First-principles data

[r²SCAN] CdGa4P4S [R3m] (remark: signs depend on the cell's orientation): ionic contribution to the Pockels coefficient r33 = 0.53 pm/V, ionic contribution to the Pockels coefficient r22 = -0.38 pm/V, ionic contribution to the Pockels coefficient r51 = -0.15 pm/V, ionic contribution to the Pockels coefficient r13 = -0.23 pm/V
[r²SCAN] Al₄ZnAs₄Se [R3m] (remark: signs depend on the cell's orientation): ionic contribution to the Pockels coefficient r33 = 0.76 pm/V, ionic contribution to the Pockels coefficient r22 = -0.34 pm/V, ionic contribution to the Pockels coefficient r51 = -0.19 pm/V, ionic contribution to the Pockels coefficient r13 = -0.20 pm/V
[r²SCAN and r²SCAN+rVV10] BeZnTe₂ [R3m] (remark: signs depend on the cell's orientation): ionic contribution to the Pockels coefficient r33 = 0.25 pm/V, ionic contribution to the Pockels coefficient r22 = -0.25 pm/V, ionic contribution to the Pockels coefficient r51 = -0.12 pm/V, ionic contribution to the Pockels coefficient r13 = -0.28 pm/V
[r²SCAN] AuSiAs [C2] (remark: signs depend on the cell's orientation): ionic contribution to the Pockels coefficient r32 = -0.05 pm/V, ionic contribution to the Pockels coefficient r43 = 0.22 pm/V, ionic contribution to the Pockels coefficient r12 = -0.16 pm/V, ionic contribution to the Pockels coefficient r61 = 0.02 pm/V, ionic contribution to the Pockels coefficient r41 = -0.01 pm/V, ionic contribution to the Pockels coefficient r63 = 0.25 pm/V
[r²SCAN] Si₂CN₄ [Aea2] (remark: signs depend on the cell's orientation): ionic contribution to the Pockels coefficient r33 = 0.33 pm/V, ionic contribution to the Pockels coefficient r42 = 0.74 pm/V, ionic contribution to the Pockels coefficient r23 = -0.03 pm/V, ionic contribution to the Pockels coefficient r51 = 0.04 pm/V, ionic contribution to the Pockels coefficient r13 = 0.16 pm/V
[r²SCAN and r²SCAN+rVV10] ordered Mg₀.₂Cd₀.₈S [R3m] (remark: signs depend on the cell's orientation): ionic contribution to the Pockels coefficient r33 = 0.61 pm/V, ionic contribution to the Pockels coefficient r22 = -0.78 pm/V, ionic contribution to the Pockels coefficient r13 = -0.58 pm/V, ionic contribution to the Pockels coefficient r51 = -0.56 pm/V
[r²SCAN] ZnBeGe2N4 [I-4] (remark: signs depend on the cell's orientation): ionic contribution to the Pockels coefficient r41 = -0.51 pm/V, ionic contribution to the Pockels coefficient r63 = -0.53 pm/V, ionic contribution to the Pockels coefficient r13 = -0.05 pm/V, ionic contribution to the Pockels coefficient r51 = -0.01 pm/V
[r²SCAN and r²SCAN+rVV10] ordered SiSe₁.₅S₀.₅ [Cm] (remark: signs depend on the cell's orientation): ionic contribution to the Pockels coefficient r11 = 0.01 pm/V, ionic contribution to the Pockels coefficient r51 = -0.12 pm/V, ionic contribution to the Pockels coefficient r53 = -0.08 pm/V, ionic contribution to the Pockels coefficient r13 = -0.06 pm/V, ionic contribution to the Pockels coefficient r62 = 0.03 pm/V, ionic contribution to the Pockels coefficient r42 = -0.04 pm/V
[r²SCAN and r²SCAN+rVV10] Ga₂Te₂S [Imm2] (remark: signs depend on the cell's orientation): ionic contribution to the Pockels coefficient r51 = 1.43 pm/V, ionic contribution to the Pockels coefficient r13 = 0.76 pm/V, ionic contribution to the Pockels coefficient r23 = -0.28 pm/V, ionic contribution to the Pockels coefficient r42 = 0.33 pm/V, ionic contribution to the Pockels coefficient r33 = 0.19 pm/V
[r²SCAN] 4H-silicon carbide (remark: signs depend on the cell's orientation): ionic contribution to the Pockels coefficient r51 = -0.25 pm/V, ionic contribution to the Pockels coefficient r13 = -0.29 pm/V, ionic contribution to the Pockels coefficient r33 = 0.72 pm/V
[r²SCAN] Hf3ZrO8 [P1] (remark: signs depend on the cell's orientation): ionic contribution to the Pockels coefficient r32 = -6.26 pm/V, ionic contribution to the Pockels coefficient r22 = 5.41 pm/V, ionic contribution to the Pockels coefficient r12 = -1.96 pm/V, ionic contribution to the Pockels coefficient r43 = -1.09 pm/V, ionic contribution to the Pockels coefficient r61 = -0.75 pm/V, ionic contribution to the Pockels coefficient r33 = -0.24 pm/V
[r²SCAN and r²SCAN+rVV10] Sn₃SrSe₄ [Pm] (remark: signs depend on the cell's orientation): ionic contribution to the Pockels coefficient r33 = 11.0 pm/V, ionic contribution to the Pockels coefficient r11 = -4.04 pm/V, ionic contribution to the Pockels coefficient r62 = -3.10 pm/V, ionic contribution to the Pockels coefficient r53 = -2.58 pm/V, ionic contribution to the Pockels coefficient r31 = -2.11 pm/V, ionic contribution to the Pockels coefficient r21 = -1.63 pm/V